Simulation summary

r²SCAN+rVV10 predicts that orthorhombic BaDy2Se4 (Pnma, no. 62) (remark: 4f levels left out) has a formation energy relative to the convex hull of 0.0 meV/atom and a density ρ of 6.47 g/cm^3. vdW-DF2 predicts that rhombohedral SrCaZrPbO6 (R3, no. 146) has a V/N of 15 Å³ per atom. DFT (r2SCAN) predicts that LaSeF (P63/mmc) (at 600 K) has a frequency at which the normalised accumulated lattice thermal conductivity reaches 50% of 75 cm^-1 and a frequency at which the normalised accumulated lattice thermal conductivity reaches 90% of 130 cm^-1. PET-OMAD-S (machine-learned potential) gives a selenium substitutional on tellurium (SeTe) in hexagonal Sc6CrTe2 (P-62m, no. 189) (on 1 of 6 sublattice sites) a ΔE_sub of -0.5 eV. PET-OMAD-S (machine-learned potential) predicts that As substituting for Si (site 2 of 3) in Ge2Si3 (I-4m2) (1 in 18) has a ΔE_sub of 0.4 eV. DFT (r2SCAN) predicts that V4Ru3Ir (Pmmm) has a N(E_F) including spin-orbit coupling of 1.09 per eV per atom and a cohesive energy with SOC of 5.73 eV/atom. HSE06+BSE gives SnSiO4 (I-4) an E_b (lowest direct exciton) of 1.695 eV, a lowest optically allowed excitonic transition energy of 4.018 eV and a real part of the complex refractive index at 589 nm with excitonic effects of 1.643. hybrid DFT (HSE06) predicts that an interstitial potassium atom (K_{i}) in orthorhombic HfO2 (hafnium dioxide) (Pca2_1, no. 29) (remark: further charges may be stable) has a ZPL energy for hole capture by the 0 charge state of 4.77 eV, a Franck-Condon shift d_FC for capture of a hole by a center of charge 0 of 1.31 eV, a mean phonon energy E_ph for capture of a hole by the 0 charge state of 57 meV, a lower bound on the electron–phonon coupling strength (Huang–Rhys S) for hole capture at defect charge 0 of 23.1, a classical energy barrier for hole capture by multiphonon emission at charge 0 of 2.28 eV and a vertical emission energy for radiative hole capture by the 0 state of 3.46 eV. r²SCAN+U predicts that cubic Mn2Cm2O7 (Fd-3m, no. 227) has a per-atom electron population of the occupied Mn(3d) states of 4.8, a band center ε_3d − E_F of occupied Mn states of -4.86 eV, a Cm 6d electron count per atom (filled states) of 1.1, a centre of gravity of the filled curium 6d states with respect to the Fermi energy of -4.35 eV, a Cm 5f electron count per atom (filled states) of 7.1 and a centre of gravity of the filled curium 5f states with respect to the Fermi energy of -1.71 eV. r²SCAN+rVV10 gives BaCeAgSe3 (Cmcm) a calculated lowest direct bandgap of 0.80 eV. r²SCAN+U gives tetragonal FeScTeO6 (P4_2nm, no. 102) (600 K) a κ_lat (a axis) of 6.7 W/(m·K), a κ_lat (b axis) of 6.7 W/(m·K) and a c-axis lattice thermal conductivity of 7.1 W/(m·K). r²SCAN+rVV10 gives KTlPaCl6 (P-31c) a density-of-states mass of conduction electrons of 16 m0, a 300 K effective density of conduction-band states N_C of 1.6e+21 cm⁻³, an energy separation to the next conduction band of the same spin of 0.00 eV, a spin splitting between the conduction band edges of 0.35 eV, a hole DOS mass m_dh of 22 m0 and an effective DOS N_v (T = 300 K) of 2.6e+21 cm⁻³.